Computed values

When Ni5SnS (space group P4/mmm) is calculated with r2SCAN, the volume scaling exponent of the magnetic moment is 3.50 and the bulk modulus is 181 GPa.

When La12Co6Zn (space group Im-3) is calculated with r2SCAN, the volume scaling exponent of the magnetic moment is 2.90 and the bulk modulus is 35.7 GPa.

When Ag2MnInSe4 (space group I-4) is calculated with r²SCAN+rVV10, the volume scaling exponent of the magnetic moment is 0.51 and the bulk modulus is 55.3 GPa.

We ran r2SCAN on Ta2VPt (space group Ama2) and found that its volume scaling exponent of the magnetic moment is 2.90 and its bulk modulus is 227 GPa.